Simulation summary

ordered Sn0.5Ge0.5 in P63mc by DFT-LDA -> cell volume (4 atoms) 108.9 Å³
RbLiMoO4 in P31c by vdW-DF-cx -> volume of the conventional unit cell (14 atoms) 254.3 Å³
Au2AgZn in P4/mmm by PET-MAD-S 1.6 (machine-learned potential) -> unit cell volume 66.71 Å³, number of atoms in the cell 4
Hf3AlC2 MAX phase in P63/mmc by r²SCAN -> cell volume V 182.9 Å³, number of formula units Z 2
Pd2B in P63/mmc by rMS-RPBEl -> volume of the conventional unit cell 74.09 Å³, number of formula units Z 2
SrZrN2 in I-42d by HSE -> unit cell volume (16 atoms) 285.3 Å³
BaRhZn2 in R-3m by HSE -> unit cell volume (hexagonal axes) 287.2 Å³, number of atoms in the cell 12
MnAl2 in P6/mmm by DFT-LDA (remark: not the ground state; doubtful) -> unit cell volume (3 atoms) 37.85 Å³